DFT results

* Sr5Ca3Te8 (space group R-3m), for T = 300 K: r2SCAN+rVV10 lattice thermal conductivity 5.8 W m-1 K-1, lattice thermal conductivity κ_pure of isotopically pure material 5.9 W m-1 K-1, lattice thermal conductivity at a grain size of 100 nm 3.9 W m-1 K-1, lattice thermal diffusivity αL 5.0 mm²/s, isochoric volumetric heat capacity 1.15 MJ/(m³ K), anharmonic phonon linewidth as a percentage of phonon frequency (weighted by heat capacity) 1.1
* IrO2F (space group Cc), at 600 K: DFT (r2SCAN) (remark: metallic, and in good metals electrons carry most of the heat; the lattice part leaves out scattering by electrons, so may be too high) lattice thermal conductivity 9.4 W m-1 K-1, lattice thermal conductivity κ_pure of isotopically pure material 9.4 W m-1 K-1, lattice thermal conductivity at a grain size of 100 nm 6.8 W m-1 K-1, lattice thermal diffusivity αL 2.8 mm²/s, isochoric volumetric heat capacity 3.32 MJ/(m³ K), anharmonic phonon linewidth as a percentage of phonon frequency (weighted by heat capacity) 2.9
* CaMgGeO4 olivine, for T = 300 K: DFT (r2SCAN) lattice thermal conductivity along the a axis 5.1 W m-1 K-1, lattice thermal conductivity along [010] 7.4 W m-1 K-1, lattice thermal conductivity κl in the c direction 8.0 W m-1 K-1
* In5As3S3 (space group Pmm2), for T = 300 K: r2SCAN+rVV10 lattice thermal conductivity along the a axis 6.5 W m-1 K-1, lattice thermal conductivity along [010] 2.5 W m-1 K-1, lattice thermal conductivity κl in the c direction 3.6 W m-1 K-1
* Mg4CdS5 (space group P3m1), at 300 K: DFT (r2SCAN) lattice thermal conductivity 13 W m-1 K-1, lattice thermal conductivity κ_pure of isotopically pure material 14 W m-1 K-1, lattice thermal conductivity at a grain size of 100 nm 8.3 W m-1 K-1, lattice thermal diffusivity αL 8.2 mm²/s, isochoric volumetric heat capacity 1.58 MJ/(m³ K), anharmonic phonon linewidth as a percentage of phonon frequency (weighted by heat capacity) 0.86
* stannous tungstate (space group P2_1/c), for T = 300 K: DFT (r2SCAN) lattice thermal conductivity along the a axis 1.3 W m-1 K-1, lattice thermal conductivity along [010] 2.0 W m-1 K-1, lattice thermal conductivity κl in the c direction 1.4 W m-1 K-1
* Hf2TiPt4Sb4 (space group I-42m), at 600 K: DFT (r2SCAN) lattice thermal conductivity along the a axis 5.1 W m-1 K-1, lattice thermal conductivity along [010] 5.1 W m-1 K-1, lattice thermal conductivity κl in the c direction 4.6 W m-1 K-1
* Hg2SnSe4 (space group I-4), for T = 300 K: r2SCAN+rVV10 lattice thermal conductivity 0.98 W m-1 K-1, lattice thermal conductivity κ_pure of isotopically pure material 1.0 W m-1 K-1, lattice thermal conductivity at a grain size of 100 nm 0.64 W m-1 K-1, lattice thermal diffusivity αL 0.69 mm²/s, isochoric volumetric heat capacity 1.42 MJ/(m³ K), anharmonic phonon linewidth as a percentage of phonon frequency (weighted by heat capacity) 4.3
* Ca4Sb2Te (space group I-42d), for T = 300 K: r2SCAN+rVV10 lattice thermal conductivity 1.8 W m-1 K-1, lattice thermal conductivity κ_pure of isotopically pure material 1.8 W m-1 K-1, lattice thermal conductivity at a grain size of 100 nm 1.4 W m-1 K-1, lattice thermal diffusivity αL 1.3 mm²/s, isochoric volumetric heat capacity 1.33 MJ/(m³ K), anharmonic phonon linewidth as a percentage of phonon frequency (weighted by heat capacity) 1.9
* GaAlS3 (space group Cmc21), at 600 K: r2SCAN+rVV10 lattice thermal conductivity 4.1 W m-1 K-1, lattice thermal conductivity κ_pure of isotopically pure material 4.1 W m-1 K-1, lattice thermal conductivity at a grain size of 100 nm 3.0 W m-1 K-1, lattice thermal diffusivity αL 2.0 mm²/s, isochoric volumetric heat capacity 2.04 MJ/(m³ K), anharmonic phonon linewidth as a percentage of phonon frequency (weighted by heat capacity) 3.8
* BaGa2Te2S2 (space group Cccm), for T = 600 K: r2SCAN+rVV10 lattice thermal conductivity along the a axis 1.2 W m-1 K-1, lattice thermal conductivity along [010] 0.60 W m-1 K-1, lattice thermal conductivity κl in the c direction 0.50 W m-1 K-1
* BaNi(SeO4)2 (space group R-3), for T = 600 K: r2SCAN+U lattice thermal conductivity 1.5 W m-1 K-1, lattice thermal conductivity κ_pure of isotopically pure material 1.5 W m-1 K-1, lattice thermal conductivity at a grain size of 100 nm 1.3 W m-1 K-1, lattice thermal diffusivity αL 0.53 mm²/s, isochoric volumetric heat capacity 2.77 MJ/(m³ K), anharmonic phonon linewidth as a percentage of phonon frequency (weighted by heat capacity) 5.1
* MgAl2TeO6 (space group C2/c), at 300 K: DFT (r2SCAN) lattice thermal conductivity along the a axis 9.2 W m-1 K-1, lattice thermal conductivity along [010] 7.6 W m-1 K-1, lattice thermal conductivity κl in the c direction 11 W m-1 K-1
* Ba5Au2O8 (space group I4/mmm), at 600 K: DFT (r2SCAN) lattice thermal conductivity along the a axis 1.3 W m-1 K-1, lattice thermal conductivity along [010] 1.3 W m-1 K-1, lattice thermal conductivity κl in the c direction 1.4 W m-1 K-1
* LuY3O6 (space group C2), at 300 K: DFT (r2SCAN) lattice thermal conductivity 9.9 W m-1 K-1, lattice thermal conductivity κ_pure of isotopically pure material 9.9 W m-1 K-1, lattice thermal conductivity at a grain size of 100 nm 4.6 W m-1 K-1, lattice thermal diffusivity αL 4.3 mm²/s, isochoric volumetric heat capacity 2.28 MJ/(m³ K), anharmonic phonon linewidth as a percentage of phonon frequency (weighted by heat capacity) 1.3
* 6H-perovskite Ba3ZrIr2O9, for T = 600 K: DFT (r2SCAN) lattice thermal conductivity along the a axis 2.3 W m-1 K-1, lattice thermal conductivity along [010] 2.3 W m-1 K-1, lattice thermal conductivity κl in the c direction 2.5 W m-1 K-1